Simulation summary

sodium magnesium neptunium chloride NaMgNpCl₆ (P3̄1c) by r2SCAN+rVV10 => shortest Mg–Cl bond length 2.50 Å, shortest Np–Cl bond length 2.75 Å, shortest Na–Cl bond length 2.81 Å
Au₄ZnIn intermetallic (P2₁/m) by DFT-r2SCAN => shortest Au–Zn bond length 2.57 Å, shortest Au–In bond length 2.78 Å, NN Au–Au separation 2.84 Å